DFT results

trigonal Zn$_2$SeS in P3m1; r²SCAN; orientation-averaged linear expansion coefficient α(300 K) 7.7 ×10⁻⁶ K⁻¹; average linear thermal expansion coefficient between 300 and 1000 K 8.4 ×10⁻⁶ K⁻¹; mean linear CTE at 300 K (full QHA) 8.0 ×10⁻⁶ K⁻¹; mode-averaged Grüneisen parameter ⟨γ⟩ at T = 300 K 0.89; isochoric temperature derivative of pressure at 300 K 1.6 MPa/K; zero-point volume expansion 0.47 % of volume
zinc-blende gallium phosphide in F$\bar{4}$3m; r²SCAN; orientation-averaged linear expansion coefficient α(300 K) 5.2 ×10⁻⁶ K⁻¹; average linear thermal expansion coefficient between 300 and 1000 K 6.1 ×10⁻⁶ K⁻¹; mean linear CTE at 300 K (full QHA) 5.3 ×10⁻⁶ K⁻¹; mode-averaged Grüneisen parameter ⟨γ⟩ at T = 300 K 0.76; isochoric temperature derivative of pressure at 300 K 1.4 MPa/K; zero-point volume expansion 0.46 % of volume; vs experiment: linear thermal expansion coefficient 5.3 10⁻⁶/K (zincblende, 300 K), Grüneisen parameter 0.76 (high-temperature value, thermal expansion)